Computed values

crystal  space group  method  cell volume V (6 atoms) [Å³]
BiTeCl  P63mc  PBEsol+D3(BJ)  179.9